{"compound": "amorphous B1O0.33N0.78 on GaN", "method": "dielectric-dependent PBE0", "remark": "a learned potential made the glass", "calculated insulator bandgap E_g [eV]": 6.172}
{"compound": "orthorhombic perovskite-structured LaScO₃(100) covered by Nb(110)", "method": "r²SCAN+rVV10", "remark": "this method failed a lab check: a work of adhesion's change between two substrates", "W_sep [J/m^2]": 2.04, "adhesion energy W_ad (capped at twice the metal's surface energy) [J/m^2]": 2.04, "angle of contact [°]": 100}
{"compound": "orthorhombic CaCTeO₅", "space_group": "Pbca", "method": "r²SCAN", "V_zz at the Te nucleus [×10²¹ V/m²]": -58.8, "(V_xx − V_yy)/V_zz at the Te site": 0.48}
{"compound": "rhombohedral TiPbZnMgO₆", "space_group": "R3", "method": "r²SCAN+rVV10", "remark": "doubtful", "conduction-band effective mass [mₑ]": 0.51}
{"compound": "hexagonal strontium nickelate", "space_group": "P6₃/mmc", "method": "r²SCAN", "volume per atom [Å3/atom]": 11.9}
{"compound": "rhombohedral Al₃Ga₄N₇", "space_group": "R3m", "method": "PET-OMat-S (machine-learned potential)", "compression modulus [GPa]": 214}
{"compound": "AgVAsO6", "space_group": "C2/c", "method": "r²SCAN", "maximum integrated spin magnetization within an atomic sphere [μ_B]": 0.43, "energy of the lowest competing magnetic order relative to the lowest altermagnetic order [meV per magnetic atom]": -10}
{"compound": "monoclinic Bi₂SeSI₂", "space_group": "Pm", "method": "r²SCAN+rVV10", "formation energy relative to the convex hull [meV per atom]": 22, "cohesive energy of the solid [eV/atom]": 2.77, "mass per unit volume [g cm⁻³]": 6.13, "E_form (SOC) [eV/atom]": -0.373}
{"compound": "monoclinic C₅H₄O₃", "space_group": "P2₁/c", "system": "2 GPa", "method": "optB88-vdW", "calculated lowest direct bandgap [eV]": 3.374}
{"compound": "Li4Fe3AlO8", "space_group": "R-3m", "method": "r²SCAN+U", "hole effective mass m_h* in the (001) plane [mₑ]": 2.3}
{"compound": "Tb5Br8", "space_group": "C2/m", "method": "r²SCAN+rVV10", "C11 [GPa]": 42.7, "C12 [GPa]": 12.8, "C13 [GPa]": 21.9, "C22 [GPa]": 50.9, "C23 [GPa]": 14.3, "C33 [GPa]": 49.0}
{"compound": "β-gallium oxide", "space_group": "C2/m", "system": "complex of a substitutional S impurity at the O site and the Ga self-interstitial", "method": "r²SCAN", "metastable transition level ε(2+/+) measured from the VBM [eV]": 2.50}
{"compound": "zircon-type hafnium silicate", "system": "complex of a substitutional N impurity at the O site and a substitutional Y impurity at the Hf site", "method": "HSE06", "acceptor ionization energy (0/-) [eV]": 2.00, "transition level ε(0/-) measured down from the CBM [eV]": 5.24, "transition level ε(-/2-) measured from the VBM [eV]": 3.12, "transition level ε(-/2-) measured down from the CBM [eV]": 4.12}
{"compound": "monoclinic CdBF₄I", "space_group": "C2/m", "method": "r²SCAN+rVV10", "electron m* at 9° relative to the c axis [mₑ]": 0.45, "electron effective mass m* along a direction tilted 9° from the reciprocal axis a* [mₑ]": 0.65, "electron mass parallel to the b-axis [mₑ]": 0.75}
{"compound": "rhombohedral CrSc₃K₃Te₈", "space_group": "R3̄m", "method": "r²SCAN+rVV10", "volume per atom [Å3/atom]": 32.8}
{"compound": "NaLiPtF6", "space_group": "P-31c", "method": "r²SCAN", "volume per atom [Å3/atom]": 12.2}